r²SCAN run on TiCa2O4 in Pnma finished: Frohlich coupling (hole) = 5.4, Frohlich coupling (electron) = 2.9